Simulation summary

crystal & space group & functional & remark & result \\
\hline
SrCaFe(PO$_4$)$_2$ & P$\bar{1}$, #2 & r2SCAN+U & - & high-frequency edge of the phonon DOS 1153 cm⁻¹; zone-center wavenumber ν$_{LO}$ of the highest longitudinal mode 1153 cm⁻¹; average phonon frequency 444 cm⁻¹; Debye temperature from the mean phonon frequency 853 K; largest frequency gap in the phonon band structure 284 cm⁻¹; zero-point energy (ZPE) 82.7 meV/atom \\
SrGeRuO$_5$ & C2/c, #15 & r²SCAN & - & high-frequency edge of the phonon DOS 837 cm⁻¹; average phonon frequency 369 cm⁻¹; Debye temperature from the mean phonon frequency 708 K; largest frequency gap in the phonon band structure 97 cm⁻¹; zero-point energy (ZPE) 68.6 meV/atom; heat capacity per unit mass at constant volume and 298 K 0.441 J/g·K \\
Sr2Ca3Bi2Cu4O12 & I4/mmm & r2SCAN+rVV10 & has imaginary modes; may be too low, without LO-TO splitting & high-frequency edge of the phonon DOS 680 cm⁻¹ \\
KLiBeF4 & P63 & r²SCAN & - & high-frequency edge of the phonon DOS 905 cm⁻¹; zone-center wavenumber ν$_{LO}$ of the highest longitudinal mode 905 cm⁻¹; average phonon frequency 350 cm⁻¹; Debye temperature from the mean phonon frequency 671 K; largest frequency gap in the phonon band structure 166 cm⁻¹; zero-point energy (ZPE) 65.1 meV/atom \\
V$_5$S$_6$ & P$\bar{3}$1c, #163 & r²SCAN & - & high-frequency edge of the phonon DOS 363 cm⁻¹; average phonon frequency 247 cm⁻¹; Debye temperature from the mean phonon frequency 474 K; largest frequency gap in the phonon band structure 0 cm⁻¹; zero-point energy (ZPE) 45.9 meV/atom; heat capacity per unit mass at constant volume and 298 K 0.541 J/g·K \\
CrSiF$_6$·4H$_2$O & P2$_1$/c, #14 & r2SCAN+U+rVV10 & - & high-frequency edge of the phonon DOS 3647 cm⁻¹; zone-center wavenumber ν$_{LO}$ of the highest longitudinal mode 3647 cm⁻¹; average phonon frequency 906 cm⁻¹; Debye temperature from the mean phonon frequency 1738 K; largest frequency gap in the phonon band structure 1809 cm⁻¹; zero-point energy (ZPE) 168.5 meV/atom \\
CsIO$_4$ & Pnma, #62 & r²SCAN & - & high-frequency edge of the phonon DOS 885 cm⁻¹; zone-center wavenumber ν$_{LO}$ of the highest longitudinal mode 885 cm⁻¹; average phonon frequency 300 cm⁻¹; Debye temperature from the mean phonon frequency 576 K; largest frequency gap in the phonon band structure 478 cm⁻¹; zero-point energy (ZPE) 55.9 meV/atom \\
PdPS & Pbcn & r2SCAN+rVV10 & - & high-frequency edge of the phonon DOS 502 cm⁻¹; zone-center wavenumber ν$_{LO}$ of the highest longitudinal mode 491 cm⁻¹; average phonon frequency 270 cm⁻¹; Debye temperature from the mean phonon frequency 517 K; largest frequency gap in the phonon band structure 28 cm⁻¹; zero-point energy (ZPE) 50.2 meV/atom \\
alpha-Sr$_3$(PO$_4$)$_2$ & - & r²SCAN & - & high-frequency edge of the phonon DOS 1155 cm⁻¹; zone-center wavenumber ν$_{LO}$ of the highest longitudinal mode 1155 cm⁻¹; average phonon frequency 428 cm⁻¹; Debye temperature from the mean phonon frequency 820 K; largest frequency gap in the phonon band structure 320 cm⁻¹; zero-point energy (ZPE) 79.5 meV/atom \\
AM-1 (Na$_2$TiSi$_4$O$_{11}$·2H$_2$O) & - & r²SCAN & - & high-frequency edge of the phonon DOS 3599 cm⁻¹; zone-center wavenumber ν$_{LO}$ of the highest longitudinal mode 3599 cm⁻¹; average phonon frequency 671 cm⁻¹; Debye temperature from the mean phonon frequency 1287 K; largest frequency gap in the phonon band structure 1833 cm⁻¹; zero-point energy (ZPE) 124.7 meV/atom \\
Zn$_3$Ga$_2$Cr$_{12}$S$_{24}$ & I$\bar{4}$m2, #119 & r²SCAN & - & high-frequency edge of the phonon DOS 399 cm⁻¹; average phonon frequency 252 cm⁻¹; Debye temperature from the mean phonon frequency 483 K; largest frequency gap in the phonon band structure 0 cm⁻¹; zero-point energy (ZPE) 46.8 meV/atom; heat capacity per unit mass at constant volume and 298 K 0.518 J/g·K \\
FeSi64 & P-43m & r²SCAN & may be too low, without LO-TO splitting & high-frequency edge of the phonon DOS 515 cm⁻¹ \\